formula, symmetry, functional, remark, result
Hf2ZrGeO8, "R3m, #160", PBEsol, -, "cell volume (hexagonal axes, Z = 3) 370.0 Å³; volume per atom 10.28 Å³"
Cs3MgBr4Cl, "I4/mcm, #140", r2SCAN+rVV10, -, cell volume V 1350 Å³; number of formula units Z 4
Pt7Cu, "Fm-3m, #225", N12, -, cell volume (Z = 4) 471.6 Å³
IrN2, P21/c, r2SCANh, -, cell volume (Z = 4) 108.7 Å³
C11H17N3O3, "Pc, #7", r2SCAN+rVV10, -, cell volume V 539.2 Å³; number of formula units Z 2
PbFe2HfO6, "R32, #155", PBE, not the ground state, unit-cell volume (hexagonal axes) 342.3 Å³; number of formula units Z 3
Nb2OsSb7, "I4/mmm, #139", r²SCAN, -, unit cell volume 915.2 Å³; number of atoms in the cell 40; volume per atom 22.88 Å³
C4H8N2O3, P21, r2SCAN+rVV10, -, cell volume V 263.8 Å³; number of atoms in the cell 34
molybdenum trichloride oxide (MoOCl3), "P4_2nm, #102", r2SCAN+rVV10, -, volume of the unit cell 444.4 Å³; number of atoms in the cell 20; volume per atom 22.22 Å³
In2AlPAs2, "Cm, #8", r²SCAN, -, conventional cell volume 307.6 Å³; number of atoms in the cell 12
Sc3Sb2S, "P-3m1, #164", SevenNet-l3i5 (machine-learned potential), -, volume of the conventional unit cell (6 atoms) 137.1 Å³
AgZnAsO4, "I-4, #82", SevenNet-l3i5 (machine-learned potential), -, cell volume V (Z = 2) 218.2 Å³